r²SCAN predicts that SrMg2Zn9 (space group R-3m) has a σ<sub>abs</sub>/V for a small spherical nanoparticle in water at λ = 400–700 nm of 8.7 μm²/μm³ and a σ<sub>abs</sub>/V for a small spherical nanoparticle in water at λ = 700–1350 nm of 3.1 μm²/μm³.

r²SCAN gives YMg<sub>3</sub>Cu (space group Cmmm, #65) a σ<sub>abs</sub>/V for a small spherical nanoparticle in water at λ = 400–700 nm of 23 μm²/μm³ and a σ<sub>abs</sub>/V for a small spherical nanoparticle in water at λ = 700–1350 nm of 3.7 μm²/μm³.

r²SCAN gives MnNi<sub>5</sub> (space group P-62m, #189) a σ<sub>abs</sub>/V for a small spherical nanoparticle in water at λ = 400–700 nm of 16 μm²/μm³ and a σ<sub>abs</sub>/V for a small spherical nanoparticle in water at λ = 700–1350 nm of 3.9 μm²/μm³.

r²SCAN predicts that Mg3Pt4B3 (space group I-43d) has a σ<sub>abs</sub>/V for a small spherical nanoparticle in water at λ = 400–700 nm of 13 μm²/μm³ and a σ<sub>abs</sub>/V for a small spherical nanoparticle in water at λ = 700–1350 nm of 4.4 μm²/μm³.